First-principles data

[DFT (r2SCAN)] monoclinic Ru2Co2Ni in #10, under biaxial strain of -2% in the (001) plane: unit-cell edge length a = 4.426 Å, b-axis lattice constant = 2.553 Å, lattice parameter c = 10.53 Å, D_calc = 10.67 g/cm^3, mean nearest-neighbour (NN) spacing = 2.495 Å, shortest Co nearest-neighbour distance = 2.441 Å